DFT results

According to HSE, the (001) facet of ordered CuGaSe1.5S0.5 (space group C2, monoclinic) (outermost layer Cu, subsurface Se, from the bulk band edges) has a surface ionization energy of 5.58 eV.
According to HSE, the (110) facet of NbCa2N3 (space group C2/c, monoclinic) (outermost layer Ca, subsurface N and Ca, from the bulk band edges) has a surface ionization energy of 2.52 eV.
According to HSE, the (11-20) facet of Tl2PbSe2O8 (space group R-3m, rhombohedral) (outermost layer 2 O, subsurface Tl2PbSe2O4, from the bulk band edges) has a surface ionization energy of 7.69 eV.
According to r²SCAN, the (110) surface of CuIn5S8 (space group F-43m) (ending in half a plane of In2S4 over CuIn3S4, from the bulk band edges) has a surface ionization energy of 5.77 eV.
According to r²SCAN, the (001) facet of CuMg2P2O8 (space group P-1, triclinic) (outermost layer O, subsurface O and Mg, from the bulk band edges) has a surface ionization energy of 7.31 eV.
According to r2SCAN+rVV10, the (112) facet of ordered Mg0.5Cd0.5Se (space group P-4m2, tetragonal) (outermost layer MgCdSe2, subsurface MgCdSe2, from the bulk band edges) has a surface ionization energy of 6.27 eV.
At the SCAN level, a 2D sheet of MoW2S6 shows an ionization energy of 6.06 eV.
According to r²SCAN, the (001) surface of AgCu2PSe4 (space group I-42m) (ending in half a plane of Cu over 2 Se, from the bulk band edges) has a surface ionization energy of 4.81 eV.
At the HSE level, the (001) facet of ordered Hf0.75Zr0.25O2 (space group I-42m, tetragonal) (outermost layer 2 O, subsurface HfZr, from the bulk band edges) shows a surface ionization energy of 9.00 eV.
According to r²SCAN, the (10-11) facet of Mn2CaAs2 (space group P-3m1, trigonal) has a surface ionization energy of 3.56 eV.
According to rev-vdW-DF2, a 2D sheet of WSTe (double layer, interlayer rotation 180°, S at the Te top site) (remark: doubtful) has an ionization energy of 3.33 eV.
At the r²SCAN level, the (001) facet of monoclinic NaSbS2 (space group C2/c, monoclinic) (film thickness 5.7 Å) shows a surface ionization energy of 5.27 eV.
According to r²SCAN, the (001) facet of ScGdO3 (space group Pnma, orthorhombic) (outermost layer 2 O, subsurface O, from the bulk band edges) has a surface ionization energy of 6.01 eV.
At the vdW-DF2 level, a 2D sheet of CdAg2P2S6 shows an ionization energy of 6.42 eV.
At the HSEsol level, a sheet of ScOBr (space group Pmmn) (1 layer) shows a surface ionization energy of 8.09 eV.
At the r²SCAN level, the (001) facet of GaZn2AgO4 (space group I-42m, tetragonal) (outermost layer half a layer of Zn, subsurface 2 O, from the bulk band edges) shows a surface ionization energy of 5.44 eV.
At the HSE level, the (1-10) facet of Al2ZnSeS3 (space group P1, triclinic) (outermost layer half a layer of AlSeS, subsurface ZnAlS2, from the bulk band edges) shows a surface ionization energy of 7.62 eV.
At the r²SCAN level, the (310) facet of Ba4NaSb3O12 (space group Im-3m, cubic) (outermost layer 2 O (out of 3 O), subsurface Ba2Sb2O2, from the bulk band edges) shows a surface ionization energy of 5.44 eV.